DFT results

r2SCAN+rVV10 gives Tl2ZnBr3Cl (space group P21/m) a VBM-referenced center of mass of the occupied Br 4p partial DOS of -1.64 eV, a Cl 3p electron count per atom (filled states) of 5.6 and a VBM-referenced center of mass of the occupied Cl 3p partial DOS of -2.06 eV.
r2SCAN+rVV10 predicts that Ba3AlSe4Cl (space group Pnma) has a VBM-referenced center of mass of the occupied Cl 3p partial DOS of -3.14 eV.
r2SCAN+rVV10 gives CrUSe4 (space group P2/m) a VBM-referenced center of mass of the occupied Se 4p partial DOS of -2.09 eV.
r2SCAN+rVV10 predicts that Ba2BiSbS5 (space group Cmc21) has a VBM-referenced center of mass of the occupied Sb 5s partial DOS of -8.81 eV, a Sb 5p electron count per atom (filled states) of 2.4, a S 3p electron count per atom (filled states) of 5.0 and a VBM-referenced center of mass of the occupied S 3p partial DOS of -3.06 eV.
r2SCAN+rVV10 predicts that Tl2ReI2Cl4 (space group C2/m) has a VBM-referenced center of mass of the occupied I 5p partial DOS of -1.86 eV, a Cl 3p electron count per atom (filled states) of 5.4 and a VBM-referenced center of mass of the occupied Cl 3p partial DOS of -3.06 eV.
DFT-r2SCAN predicts that InCr5Se8 (space group C2/m) has a VBM-referenced center of mass of the occupied Se 4p partial DOS of -3.09 eV.
r2SCAN+rVV10 predicts that Rb2LiYSb2 (space group Ibam) has a VBM-referenced center of mass of the occupied Sb 5p partial DOS of -1.16 eV.
r2SCAN+rVV10 gives Rb6InBi3 (space group P21/m) a VBM-referenced center of mass of the occupied Bi 6s partial DOS of -9.70 eV, a Bi 6p electron count per atom (filled states) of 4.3 and a VBM-referenced center of mass of the occupied Bi 6p partial DOS of -0.89 eV.
r2SCAN+U+rVV10 predicts that RbTl3Cr2Cl9 (space group P-3m1) has a VBM-referenced center of mass of the occupied Cr 3d partial DOS of -3.18 eV, a Cl 3p electron count per atom (filled states) of 5.5 and a VBM-referenced center of mass of the occupied Cl 3p partial DOS of -3.64 eV.
r2SCAN+U gives RbCeMgBr6 (space group P-31c) a VBM-referenced center of mass of the occupied Br 4p partial DOS of -2.32 eV.
r2SCAN+rVV10 gives Li2ThSb2 (space group P-3m1) a VBM-referenced center of mass of the occupied Sb 5p partial DOS of -1.63 eV.
r2SCAN+rVV10 predicts that AuGaTe2 (space group P1) has a VBM-referenced center of mass of the occupied Te 5s partial DOS of -11.06 eV, a Te 5p electron count per atom (filled states) of 4.3 and a VBM-referenced center of mass of the occupied Te 5p partial DOS of -2.63 eV.
r2SCAN+rVV10 predicts that Cs2PbCdBr6 (space group Fm-3m) has a VBM-referenced center of mass of the occupied Cd 4d partial DOS of -7.79 eV, a Br 4p electron count per atom (filled states) of 5.6 and a VBM-referenced center of mass of the occupied Br 4p partial DOS of -1.81 eV.
r2SCAN+rVV10 predicts that Rb2CeBiSe4 (space group P2/m) has a VBM-referenced center of mass of the occupied Bi 6s partial DOS of -11.14 eV, a Bi 6p electron count per atom (filled states) of 2.2, a Se 4p electron count per atom (filled states) of 4.8 and a VBM-referenced center of mass of the occupied Se 4p partial DOS of -2.71 eV.
DFT-r2SCAN gives LiSrAgGeS4 (space group I-4) a VBM-referenced center of mass of the occupied S 3p partial DOS of -3.02 eV.
r2SCAN+rVV10 gives Tl4Y3NpSe8 (space group R-3m) a VBM-referenced center of mass of the occupied Np 5f partial DOS of -0.51 eV, a Se 4p electron count per atom (filled states) of 4.6 and a VBM-referenced center of mass of the occupied Se 4p partial DOS of -2.80 eV.
r2SCAN+rVV10 predicts that Ba2MgSnSe5 (space group Cmc21) has a VBM-referenced center of mass of the occupied Se 4p partial DOS of -1.75 eV.
r2SCAN+rVV10 gives LaTeI (space group Pmmn) a VBM-referenced center of mass of the occupied Te 5p partial DOS of -1.14 eV, an I 5p electron count per atom (filled states) of 5.3 and a VBM-referenced center of mass of the occupied I 5p partial DOS of -1.74 eV.
r2SCAN+rVV10 gives Lu2PoS2 (space group Immm) a VBM-referenced center of mass of the occupied S 3p partial DOS of -3.16 eV.
r2SCAN+rVV10 predicts that PdSnS4 (space group P2/m) has a VBM-referenced center of mass of the occupied S 3p partial DOS of -2.90 eV.
r2SCAN+rVV10 predicts that Tl4TeBr2 (space group I-42d) has a VBM-referenced center of mass of the occupied Te 5p partial DOS of -1.31 eV, a Br 4p electron count per atom (filled states) of 5.3 and a VBM-referenced center of mass of the occupied Br 4p partial DOS of -2.80 eV.
r2SCAN+rVV10 predicts that Rb2Ge2Se5 (space group C2/c) has a VBM-referenced center of mass of the occupied Se 4p partial DOS of -1.84 eV.
DFT-r2SCAN predicts that CaAcPH2 (space group Cmcm) has a VBM-referenced center of mass of the occupied H 1s partial DOS of -3.99 eV.
r2SCAN+U+rVV10 predicts that Tl3V2Cl9 (space group Cm) has a VBM-referenced center of mass of the occupied Cl 3p partial DOS of -2.64 eV.